Calculated properties

| crystal | symmetry | system | functional | remark | result |
|---|---|---|---|---|---|
| YScS2 | P4/mmm, #123 | - | DFT-PBEsol | - | density of states within about 0.4 eV of the Fermi level 0.495 states/eV per atom; shear modulus (Hill average) 51.49 GPa; Young's modulus (Hill average) 132.8 GPa; highest zone-centre vibration of the computed cell 343.6 cm⁻¹; energy of mixing from YS and ScS in the Fm-3m structure 39.66 meV/atom; Poisson's ratio (Hill average) 0.289 |
| Mg4Rh2GaAl | P-6m2 | - | DFT-r2SCAN | - | absorption of a small sphere in water (400 to 700 nm) 22 μm²/μm³; absorption of a small sphere in water (700 to 1350 nm) 7.4 μm²/μm³ |
| SrCoSb2 | P21/m, #11 | - | r2SCAN+rVV10 | - | states at the Fermi level 0.35 per eV per atom |
| amorphous Al0.4O0.6 | - | substitutional Au impurity at the Al site, site-mean value, Fermi energy at the valence band edge, chemical potentials from face-centered cubic gold and face-centered cubic aluminum | DFT-r2SCAN | the same calculation in HSE06 failed its lab check; a learned potential made the glass | formation energy (charge +1) 9.45 eV; formation energy (charge 0) 9.51 eV; formation energy (charge -1) 11.15 eV; formation energy (charge -2) 13.23 eV |
| Nd2AlO3N | I4mm, #107 | at T = 600 K | DFT-r2SCAN | - | lattice thermal conductivity 4.4 W/(m K); isotopically pure lattice thermal conductivity 4.4 W/(m K); lattice thermal conductivity in 100 nm grains 3.6 W/(m K); lattice thermal diffusivity 1.4 mm²/s; isochoric heat capacity 3.12 MJ/(m³ K); heat capacity weighted anharmonic linewidth percent of frequency 5.5 |
| junction between Ga0.3125Al0.6875Sb and Al0.9375In0.0625Sb, strained to Al0.9375In0.0625Sb (110) | - | - | HSE06 with spin–orbit coupling | - | electron barrier from the first layer into the second 0.113 eV; hole barrier from the first layer into the second 0.132 eV; calculated first layer's gap 1.272 eV; calculated second layer's gap 1.517 eV |
| CdGaPS | R3m, #160 | substitutional Mg impurity at the Ga site, in the growth environment that most promotes this defect | r2SCAN with HSE06 band edges | - | formation energy with Fermi level at valence band top (charge 0) 1.98 eV; formation energy with Fermi level at valence band top (charge -1) 2.04 eV |
| KCu3F9 | Amm2, #38 | - | DFT-r2SCAN | - | electrons per atom (filled shells, K 3p) 6.0; band centre from the Fermi level (filled shells, K 3p) -11.80 eV; electrons per atom (filled shells, Cu 3d) 8.8; band centre from the Fermi level (filled shells, Cu 3d) -3.72 eV; electrons per atom (filled shells, F 2p) 5.7; band centre from the Fermi level (filled shells, F 2p) -3.59 eV |
| IrCu2Al | P2/m, #10 | - | DFT-r2SCAN | - | volume 12.8 Å³/atom |
| W2CGe | R3m, #160 | - | DFT-PBEsol | - | bulk modulus 246 GPa |
| RaLuAgS3 | C2/m | - | DFT-HSE06 | - | calculated band gap 2.00 eV |
| BaSnV2O8 | C2/m | - | DFT-r2SCAN | - | electron mass (along b) 1.4 m_e; electron mass (along a) 4.2 m_e |
| LaCuZnGa2 | I-4m2, #119 | - | DFT-PBEsol | - | bulk modulus 90 GPa |
| CaIn2Sb | I-4m2, #119 | - | r2SCAN+rVV10 | - | quadrupole coupling size (Sb) 48.1 MHz; highest NQR line (Sb) 14.4 MHz |
| BaIr4Se8 | C2/m | - | DFT-r2SCAN | - | shear modulus 50.0 GPa; Young's modulus 128 GPa; Poisson ratio 0.28; density 9.16 g/cm³; hydrostatic bulk modulus 97.3 GPa; universal anisotropy index 0.33 |
| ZrCuAl2 | Cmcm, #63 | - | MS2 | - | density of states within about 0.2 eV of the Fermi level 0.688 states/eV per atom |
| BaCuGa | P4/nmm, #129 | - | DFT-HSE06 | - | calculated band gap 0.00 eV |
| V6Mo5Si | Immm, #71 | - | DFT-r2SCAN | - | mean Bader charge (V) 0.70 e; mean Bader charge (Mo) -0.61 e; mean Bader charge (Si) -1.10 e |
| PrCo9Si4 | I4/mcm | - | DFT-r2SCAN | - | resistivity times mean free path along worst axis 29.8 ×10⁻¹⁶ Ω m²; spin polarisation of current 95 % |
| Cs4PtO4 | I4/m, #87 | - | SevenNet-l3i5 (machine-learned potential) | - | elastic constant C11 19.16 GPa; elastic constant C12 11.55 GPa; elastic constant C13 16.94 GPa; elastic constant C33 42.54 GPa; elastic constant C44 -0.90 GPa |
| LaCdPS | R-3m | - | DFT-PBEsol | - | mean electron mass 0.18 m_e |
| CuO | I41/a | on the lattice of AgO | DFT-r2SCAN | - | mean distance to the nearest neighbour 1.933 Å; mean distance from the Cu site to its first shell of neighbours 1.956 Å |
| InGa3Al3Sb7 | R3m, #160 | - | DFT-r2SCAN | - | volume 30.0 Å³/atom |
| SbAsO4 | P21/m, #11 | substitutional Sn impurity at the Sb site | r2SCAN+rVV10 with HSE06 band edges | - | unpaired electrons (charge +1) 0.00; unpaired electrons (charge 0) 1; unpaired electrons (charge -1) 0.00 |
| Rh2Sn3S3 | R-3, #148 | - | phonons at Γ and the response to a field (r2SCAN+rVV10) | - | static permittivity, as AMSET was given it 20.4; polar phonon's effective energy 25 meV |
| Rb4SrF6 | R-3c, #167 | - | r2SCAN shifted to the HSE06 gap | - | refractive index at long wavelengths 1.43; electronic permittivity 2.04; refractive index at 589 nm 1.44; birefringence at long wavelengths 0.005; birefringence at 589 nm 0.006; Abbe number 95 |
| Li3YSc2S3Te3 | P31m, #157 | (10-10) biaxial strain, ε = +1.6% | DFT-HSE06 | - | lowest optical phonon at the zone centre (negative if imaginary) 68.46 cm⁻¹ |
| Ta3SeBr6Cl | P3m1, #156 | - | r2SCAN+rVV10 | - | energy above hull 10 meV/atom; cohesive energy 4.56 eV/atom; density 6.78 g/cm³; formation energy with spin-orbit coupling -1.104 eV/atom |
| K2GeSe3 | P-1 | Se on Ge's site, in the growth that favours it most | r2SCAN+rVV10 with HSE06 band edges | - | formation energy with Fermi level at valence band top (charge +2) 0.56 eV; formation energy with Fermi level at valence band top (charge +1) 0.74 eV; formation energy with Fermi level at valence band top (charge 0) 1.05 eV; formation energy with Fermi level at valence band top (charge -1) 2.76 eV; formation energy with Fermi level at valence band top (charge -2) 4.84 eV |
| BaGaIO6 | P312 | - | DFT-r2SCAN | - | energy of formation -1.60 eV/atom |
| Ba6Pd2I3Br | C2/m, #12 | - | r2SCAN+rVV10 | - | mean Bader basin volume (Ba) 31.6 Å³; mean Bader basin volume (Pd) 45.5 Å³; mean Bader basin volume (I) 53.8 Å³; mean Bader basin volume (Br) 39.9 Å³ |
| Li2MnRuO6 | C2, #5 | - | r2SCAN+U | - | net moment 0.00 μB/atom |